First-principles data

lanthanum rhodium arsenide (LaRh₂As₂) [C2/m, #12] by r²SCAN -> volume 19 Å³ per atom